Au$_3$Er$_3$Sb$_4$(310) in I-43d / r2SCAN+rVV10 / surface energy: 1.20 J/m2